First-principles data

Task: estimate the r²SCAN result for AcRuIrGe₂ in I-4m2, tetragonal.
Answer: plasma frequency 3.83 eV, RMS Fermi velocity 4.99 ×10⁵ m/s, ρλ 18.6 ×10⁻¹⁶ Ω m², lowest Drude plasma frequency 3.00 eV, maximum plasma frequency 5.09 eV and figure of merit ρλ along the optimal transport axis 11.6 ×10⁻¹⁶ Ω m²

Task: estimate the r²SCAN+rVV10 result for non-crystalline B₀.₃₇Si₀.₃₅Al₀.₂₈O₁.₆₇ (remark: a learned potential made the glass).
Answer: density ρ 2.249 g cm⁻³, Young's modulus 59.467 GPa, mean cation coordination number 3.716, average bond distance 1.590 Å and formation energy per atom -2.849 eV atom⁻¹

Q: What does r²SCAN+rVV10 give for BaSn₄Sb₂ in R-3m, rhombohedral?
A: The electronic density of states at the Fermi level N(E_F) is 0.35 per eV per atom.

Task: estimate the r²SCAN result for the Ta₅W₄B₂(101) surface in Cmmm, orthorhombic.
Answer: γ_surf 3.26 J/m²

Task: estimate the r²SCAN result for Cs₂MgHF₃ in Immm, orthorhombic.
Answer: VB1–VB2 splitting 2.61 eV

Q: What does r²SCAN give for ScFe₃Ge₂ in P6/mmm, hexagonal?
A: The L* is 77, the a* coordinate in CIELAB color space is 2, the CIE 1976 b* coordinate is 2 and the CIE 1976 a,b chroma is 3.

Q: What does PET-OMat-S (machine-learned potential) give for MoZr₂TiN₂ in Amm2, orthorhombic?
A: The min. optical phonon freq. at Γ (imag. as negative) is 71.67 1/cm.

Q: What does r²SCAN+rVV10 give for the C₁₅H₈O₂NF₃(100) surface in Cc, monoclinic?
A: The γ_surf is 0.15 J/m².

Task: estimate the HSE result for O-site N complexed with Al-site Hf in α-Al₂O₃ in R-3c, rhombohedral (remark: Hf_Al–N_O(+4) may not be converged; shallow levels aren't counted).
Answer: maximum stable charge 4 e

Task: estimate the HSE result for Ti-site Hf in cubic TiS₂ in Fd-3m, cubic (sublattice concentration 1/16) (remark: doubtful: it includes the strain energy of another functional's geometry).
Answer: substitution energy -0.84 eV

Q: What does r²SCAN give for the Mössbauer hyperfine parameters of 99Ru in Nd₃RuO₇ in Amm2, orthorhombic?
A: The Ru Mössbauer isomer shift with respect to ruthenium metal is 0.03 mm/s, the e²qQ for Ru is 0.64 mm/s, the V_zz(Ru) is 8.24 ×10²¹ V/m² and the EFG asymmetry parameter η at the Ru site is 0.07.

Q: What does r²SCAN give for Zr6SiAs2 in P-62m?
A: The zirconium 4d density of states at the Fermi energy per eV per zirconium atom is 0.37, the silicon 3p density of states at the Fermi energy per eV per silicon atom is 0.044, the arsenic 4s density of states at the Fermi energy per eV per arsenic atom is 0.002 and the arsenic 4p density of states at the Fermi energy per eV per arsenic atom is 0.043.

Task: estimate the r²SCAN with HSE06 band edges result for interstitial N in GaAl3N4 in Pmn21 (remark: further charges may be stable).
Answer: double donor level (2+/+) below E_c 4.49 eV, donor level (+/0) above E_v 2.25 eV, donor level (+/0) below E_c 2.72 eV, acceptor level (0/−) above E_v 2.58 eV and acceptor level (0/−) below E_c 2.39 eV

Task: estimate the r²SCAN+rVV10 shifted to the HSE06 gap result for Cs2CoTiS4 in Fddd.
Answer: refractive index at 589 nm for light polarized along a 2.33, refractive index along the b axis at 589 nm 2.01 and refractive index along the c axis at 589 nm 1.99

Task: estimate the GGA-PBEsol result for Al2NP in P3m1.
Answer: min. optical phonon freq. at Γ (imag. as negative) 145.2 1/cm

Q: What does r²SCAN+U give for FeGaF6 in R-3 (remark: without LO-TO splitting)?
A: The maximum zone-center phonon frequency (no LO-TO splitting) is 649 1/cm.

Task: estimate the r²SCAN result for CaB4O7 in Pmn21.
Answer: dimensionless Fröhlich hole–LO-phonon coupling strength 7.4 and Fröhlich coupling constant α_e 5.1

Task: estimate the GGA-PBEsol result for the (100) surface of In3AsSb2 in C2/m (9.1 Å film).
Answer: vacuum work function 4.32 eV

Task: estimate the r²SCAN result for alpha-Li₂ZnGeS₄.
Answer: ⟨q_Bader⟩(Li) 0.89 e, ⟨q_Bader⟩(Zn) 0.97 e, ⟨q_Bader⟩(Ge) 1.47 e and ⟨q_Bader⟩(S) -1.05 e

Q: What does r²SCAN give for CuBe₂GaS₄ in I-42m, tetragonal?
A: The Kurtz–Perry effective second-harmonic generation coefficient d_KP is 1.38 pm/V, the largest second-harmonic generation d coefficient for all-parallel polarisations is 1.88 pm/V and the Miller's ratio is 0.011 pm/V.

Q: What does r²SCAN+rVV10 shifted to the HSE06 gap give for CeCmBr₆ in Amm2, orthorhombic?
A: The refractive index at 589 nm for light polarized along a is 1.95, the refractive index along the b axis at 589 nm is 1.98 and the refractive index along the c axis at 589 nm is 1.89.

Task: estimate the r²SCAN result for Ba₈In₃ in Pm-3m, cubic.
Answer: absorptive part of the interband relative permittivity at 3 eV 5.8 and absorptive part of the interband relative permittivity at 5 eV 3.2

Q: What does HSE give for Rb₂SiF₂Cl₄ in C2/m, monoclinic?
A: The calculated lowest direct bandgap is 5.962 eV.

Task: estimate the r²SCAN+rVV10 with HSE06 band edges result for tetragonal hafnium oxide (001) contacted by aluminum(100) (remark: this method failed a lab check: a barrier's change between two metals on one substrate).
Answer: barrier height Φ_Bn 1.26 eV and barrier height Φ_Bp 5.04 eV
Measurements on Al on HfO2 find a Schottky barrier for electrons of 2.3 eV (film, Al/HfO2/SiO2/Si stack, internal photoemission).

Task: estimate the r²SCAN result for Y₂Ru₂Si₂B in C2/m, monoclinic.
Answer: number of electrons in occupied 2p states per B atom 2.3 and boron 2p band centre (filled states only, Fermi level at zero) -3.11 eV

Q: What does r²SCAN give for CaCrNiP₂ in I-4m2, tetragonal?
A: The product of resistivity and electron mean free path along the least favourable axis is 31.7 ×10⁻¹⁶ Ω m² and the degree of transport spin polarisation is 95 %.

Task: estimate the r²SCAN result for AlGaSb₂(001) covered by YSn₃.
Answer: interface energy per unit area 0.10 J/m²

Q: What does r²SCAN with HSE06 band edges give for a Th antisite on the Ca site in Ca₂ThSi₈O₂₀ in I422, tetragonal (growth conditions most conducive to defect formation) (remark: further charges may be stable)?
A: The energy of formation for net charge +2 with the electron chemical potential at the VBM is -6.84 eV, the energy of formation for net charge +1 with the electron chemical potential at the VBM is -1.47 eV and the energy of formation for net charge 0 with the electron chemical potential at the VBM is 4.89 eV.

Task: estimate the r²SCAN+rVV10 result for non-crystalline silicon aluminum oxynitride (Si₀.₈₇Al₀.₁₃O₀.₅₇₈N₀.₉₀₄) (remark: a learned potential made the glass).
Answer: high-frequency dielectric constant 3.44 and static dielectric constant 7.45

Q: What does LDA give for SnNi₃S₄ in P-43m, cubic?
A: The average volume per atom is 15.8 A^3/atom.

Q: What does r²SCAN with HSE06 band edges give for an Al self-interstitial in Ca₃Al₂As₄ in C2/c, monoclinic?
A: The acceptor level (0/−) above E_v is 1.28 eV and the acceptor level (0/−) below E_c is 0.45 eV.

Q: What does r²SCAN give for ZrNiZn4 in Pmma?
A: The plasma frequency is 3.70 eV, the RMS Fermi velocity is 4.15 ×10⁵ m/s, the ρλ is 16.0 ×10⁻¹⁶ Ω m², the lowest Drude plasma frequency is 2.96 eV, the maximum plasma frequency is 4.42 eV and the figure of merit ρλ along the optimal transport axis is 11.8 ×10⁻¹⁶ Ω m².